Simulation summary

Fe13Ir3 [Pm-3m] was studied in r²SCAN, where its volume of the unit cell (Z = 1) equals 199.2 Å³.
Within r²SCAN+rVV10, CaBeSi [No. 109] is found to have a unit cell volume of 223.6 Å³ and a number of atoms in the cell of 12.
Within rVV10, Bi2CF2 [P-3m1] is found to have a unit cell volume (Z = 1) of 87.01 Å³ and a volume per atom of 17.40 Å³.
Within MACE-MPA-0 (machine-learned potential), ThFe$_{4}$Al$_{8}$ [No. 139] is found to have a volume of the conventional unit cell of 390.4 Å³ and a number of atoms in the cell of 26.
Within SevenNet-0 (machine-learned potential), cubic perovskite CsPbF$_{3}$ is found to have a cell volume (Z = 1) of 117.6 Å³.
CuFeInO$_{4}$ [No. 11] was studied in r²SCAN+U, where its unit cell volume (Z = 2) equals 164.1 Å³ and its volume per atom equals 11.72 Å³.
Within PBE+D3(BJ), SiSe$_{2}$ [No. 72] is found to have a unit cell volume (Z = 4) of 322.0 Å³ and a volume per atom of 26.83 Å³.
AgCuRu [P3m1] was studied in optB88-vdW, where its unit cell volume equals 43.51 Å³ and its number of atoms in the cell equals 3.
Within EAM (force field), Pt$_{5}$Au [No. 189] is found to have a cell volume (Z = 1) of 92.87 Å³.
Si$_{2}$CGe [No. 156] was studied in GGA-PBEsol, where its unit cell volume equals 59.81 Å³ and its number of atoms in the cell equals 4.
Within GGA-PBEsol, CsCl-type IrAl is found to have a unit cell volume (2 atoms) of 26.75 Å³.
Hg$_{2}$Cd$_{3}$Se$_{4}$Te [No. 44] was studied in r²SCAN, where its unit cell volume equals 607.6 Å³ and its number of formula units Z equals 2.
Within r²SCAN, VMoC2 [P63/mmc] is found to have a cell volume of 79.28 Å³, a number of formula units Z of 2 and a volume per atom of 9.910 Å³.
Within r²SCAN, PtAu$_{2}$MoO$_{6}$ [No. 11] is found to have a volume of the conventional unit cell of 325.0 Å³ and a number of formula units Z of 2.
Ca3SiBr2 [C2/m] was studied in r²SCAN+rVV10, where its cell volume equals 691.0 Å³, its number of formula units Z equals 4 and its volume per atom equals 28.79 Å³.
OsI3 [P63/mcm] was studied in r²SCAN+D3, where its unit-cell volume equals 263.6 Å³ and its number of formula units Z equals 2.
RhIrAgCu [No. 156] was studied in r²SCAN, where its unit cell volume (Z = 1) equals 57.02 Å³.
ScMo$_{3}$Mn$_{2}$Ru$_{6}$Ga$_{4}$ [No. 166] was studied in r²SCAN, where its volume of the unit cell (hexagonal axes, 48 atoms) equals 687.4 Å³.
NaNO$_{2}$ [No. 44] was studied in GGA-PBEsol, where its unit-cell volume equals 105.8 Å³ and its number of atoms in the cell equals 8.
Pb$_{5}$MgSe$_{6}$ [No. 12] was studied in HSE06, where its unit cell volume (Z = 2) equals 670.7 Å³ and its volume per atom equals 27.95 Å³.
KSrTa$_{2}$O$_{6}$ [No. 123] was studied in r²SCAN, where its cell volume V (Z = 1) equals 128.9 Å³.
CoNiAl [No. 156] was studied in r²SCAN (remark: doubtful), where its volume of the unit cell (Z = 2) equals 71.92 Å³.
Within AM05, ScPd$_{5}$As [No. 123] is found to have a cell volume V (Z = 1) of 109.3 Å³.
SrNi$_{5}$P$_{2}$ [No. 71] was studied in PET-OMat-S (machine-learned potential), where its cell volume V (16 atoms) equals 222.0 Å³ and its volume per atom equals 13.87 Å³.
Within revTPSS, Mg3CaO4 [Cmmm] is found to have a cell volume (16 atoms) of 170.4 Å³ and a volume per atom of 10.65 Å³.
YScAl$_{3}$N$_{5}$ [No. 8] was studied in GGA-PBEsol, where its cell volume V equals 204.4 Å³ and its number of atoms in the cell equals 20.
Ta$_{2}$NbB$_{4}$ [No. 71] was studied in r²SCAN, where its conventional cell volume equals 145.0 Å³, its number of formula units Z equals 2 and its volume per atom equals 10.36 Å³.
CuHfN$_{2}$ [No. 156] was studied in SevenNet-0 (machine-learned potential), where its volume of the conventional unit cell equals 47.90 Å³ and its number of atoms in the cell equals 4.
SnSi3O8 [P2/m] was studied in GGA-PBEsol, where its volume of the unit cell equals 106.5 Å³, its number of formula units Z equals 1 and its volume per atom equals 8.877 Å³.
Within PET-OMat-S (machine-learned potential), Fe3CoPdNi [Amm2] is found to have a cell volume V (12 atoms) of 145.7 Å³.
Within r²SCAN+rVV10, K$_{2}$SiP$_{2}$ [No. 72] is found to have a unit-cell volume (20 atoms) of 532.6 Å³ and a volume per atom of 26.63 Å³.
Within PBE0, InAlP$_{2}$ [No. 122] is found to have a unit cell volume of 365.1 Å³, a number of formula units Z of 4 and a volume per atom of 22.82 Å³.